First-principles data

hybrid DFT (HSE06) run on Cs6AlAs3 [P21/m] finished: calculated band gap = 1.38 eV
r2SCAN+U+rVV10 run on trigonal RhNiKBr6 [P312] finished: magnetisation = 0.088 T
DFT (r2SCAN) run on triclinic Zr3La4O12 [P-1], at a temperature of 300 K finished: frequency below which heat is carried in 100 nm grains (50%) = 69 cm-1, frequency below which heat is carried in 100 nm grains (90%) = 194 cm-1
DFT (r2SCAN) run on cubic FeMoVTa [F-43m] finished: Curie temperature = 752 K, mean field temperature = 919 K, Curie Weiss temperature = -697 K, magnon bandwidth = 827 meV